crystal	space group	case	theory	remark	result
CoTa₃	Pm-3n	-	DFT (r2SCAN)	-	magnitude of the spin contribution to the cobalt magnetic moment in the presence of SOC 0.98 μ_B
InNi₂P	Pmmn	-	DFT (r2SCAN)	-	imaginary part of the interband dielectric function at 3 eV 13; imaginary part of the interband dielectric function at 5 eV 9.0
CoNiSi	Pnma	-	DFT (r2SCAN)	-	enthalpy of formation -0.42 eV/atom
amorphous hafnium barium titanium oxide (Ba/(Hf+Ba+Ti) = 0.18, Ti/(Hf+Ba+Ti) = 0.12)	-	-	r²SCAN+rVV10	a learned potential made the glass; this method failed its lab check; its conductivities tend to be low	100 K thermal conductivity by the Allen-Feldman (AF) method 0.353 W/(m K); 150 K thermal conductivity by the Allen-Feldman (AF) method 0.473 W/(m K); 200 K thermal conductivity by the Allen-Feldman (AF) method 0.566 W/(m K); 250 K thermal conductivity by the Allen-Feldman (AF) method 0.633 W/(m K); 400 K thermal conductivity by the Allen-Feldman (AF) method 0.743 W/(m K); 500 K thermal conductivity by the Allen-Feldman (AF) method 0.777 W/(m K)
SiGeO4	I-4	-	HSE06+BSE	-	binding energy of the lowest Q = 0 exciton 1.457 eV; excitation energy of the lowest-lying bright excitonic state 5.982 eV; index of refraction at 589 nm (excitons included) 1.611
CTiV₂	P4/nmm	-	DFT (r2SCAN)	-	magnetic moment 0.00 Bohr magnetons per atom
Mn₂S₆Ti	C2/m	-	r²SCAN+rVV10	-	modulus of rigidity (G) 21.3 GPa; tensile modulus 53.9 GPa; Poisson's ratio σ 0.26; volumetric mass density 3.41 g cm⁻³; incompressibility K 30.1 GPa; universal anisotropy index A^U 9.9
Fe₂O₆SnTl	R3	Co_Fe (site 2 of 2), 1 of 8 replaced	PBEsol+DMFT	-	maximum long-time d-shell magnetic moment in the paramagnetic phase 4.748 μ_B; maximum instantaneous local moment of a d shell 4.772 μ_B
BaC₂NiO₆	R-3	-	r²SCAN+U	-	K/μ 2.90; longitudinal sound velocity vL 5.41 km s⁻¹; transverse elastic wave velocity vt 2.63 km s⁻¹; mean sound velocity vm 2.96 km s⁻¹; θD 381 K; κ_min 1.1 W/(m K)
Ag₂CdSnTe₄	I-4	temperature: 300	Boltzmann equation in PET-MAD, on a structure that the potential relaxed and DFT didn't	-	mean lattice thermal conductivity κL at 300 K (BTE, machine learning potential) 1.18 W/(m K); lattice thermal conductivity (LTC) along the highest-LTC direction, MLFF-based BTE, 300 K 1.21 W/(m K); lattice thermal conductivity along the least conductive direction at 300 K (BTE, machine-learned potential) 1.13 W/(m K); ratio of maximum to minimum directional lattice thermal conductivity at 300 K from the Boltzmann transport equation with a machine learning interatomic potential 1.07; MLIP-BTE average κ_lat at 300 K with no isotope scattering 1.19 W/(m K); mode-averaged relative phonon linewidth ⟨Γ/ω⟩ (MLFF + BTE, 300 K) 5.84 %
Au₂NaRb₃Sb₂	Pm	-	hybrid DFT (HSE06)	-	lattice parameter along the a axis 6.459 Å; b-axis length 6.630 Å; unit cell dimension c 6.938 Å; volumetric mass density 5.349 g cm⁻³; mean nearest-neighbour (NN) spacing 3.115 Å; average bond length from Sb to its 2 closest atoms 2.657 Å
Cu₂MgSe₄Ti	I-42m	-	DFT (r2SCAN)	-	elastic stiffness constant C11 82.3 GPa; elastic stiffness constant C12 59.3 GPa; elastic stiffness constant C13 55.5 GPa; elastic stiffness constant C33 78.6 GPa; elastic stiffness constant C44 20.7 GPa; elastic stiffness constant C66 26.0 GPa